DFT results

## Bi2SSeI2 [Pm], atomically thin sheet, 1-layer-thick film
LDA results
remark: doubtful
surface ionization energy: 6.3 eV

## Ga2TeS2 [Cc], S(Ga) center, 4a (0, 0.07, 0), allowed μi giving the lowest defect ΔHf
r²SCAN+rVV10 with HSE06 band edges results
formation energy with Fermi level in mid gap: 2.74 eV

## titanium(IV) oxide-II [Pbcn], temp. 300 K
r2SCAN results
frequency below which heat is carried in 100 nm grains (50%): 133 cm-1
frequency below which heat is carried in 100 nm grains (90%): 348 cm-1

## KAlTe2 [I4/mcm], hole carriers
HSE06 with spin–orbit coupling results
highest power factor over relaxation time (300 K): 12 ×10¹⁰ W/(m K² s)
highest power factor over relaxation time (600 K): 29 ×10¹⁰ W/(m K² s)
highest power factor over relaxation time (900 K): 40 ×10¹⁰ W/(m K² s)

## Rb2B2S7 [C2/c]
r²SCAN+rVV10 results
distance to the next valence band: 0.00 eV

## In2Se5(20-1) surface [C2/m]
r²SCAN+rVV10 results
surface ionization energy: 5.6 eV

## K2UO2S2 [C2/m]
r2SCAN results
electrons per atom (filled shells, K 3p): 6.0
band centre from the valence band top (filled shells, K 3p): -12.37 eV
electrons per atom (filled shells, U 6d): 2.3
band centre from the valence band top (filled shells, U 6d): -3.61 eV
electrons per atom (filled shells, U 5f): 2.7
band centre from the valence band top (filled shells, U 5f): -2.07 eV

## MgMn3(P2O7)2 [P2_1/c]
r²SCAN+U results
electron mass (at 5° from a): 0.53 m_e
electron mass (along b): 0.55 m_e
electron mass (at 5° from the normal to the ab plane): 0.58 m_e

## Sm2O2(CN2) [P-3m1], S(N) center
r²SCAN with HSE06 band edges results
remark: further charges may be stable
unpaired electrons (charge +1): 0.00
unpaired electrons (charge 0): 1
unpaired electrons (charge -1): 0.00

## disodium peroxide (Na2O2) [P-62m]
r2SCAN results
bulk modulus: 57 GPa

## rhenium ditelluride (ReTe2) [P-1]
r²SCAN+rVV10 results
bulk modulus: 44 GPa

## BiAmV2O8 [I-4m2]
r2SCAN results
electron mass (along c): 25 m_e